Calculated properties

crystal & symmetry & system & functional & isomer shift against InSb (Sb) [mm/s] & quadrupole coupling (Sb) [mm/s] & field gradient Vzz (Sb) [×10²¹ V/m²] & field gradient's asymmetry (Sb) \\
\hline
La8Sn5Sb & #82 & 121Sb Mössbauer effect & r²SCAN & 1.15 & -3.38 & 7.71 & 0.00 \\
Li6Mn5SbO12 & #5 & 121Sb Mössbauer effect & r²SCAN & 7.66 & -4.19 & 9.55 & 0.17 \\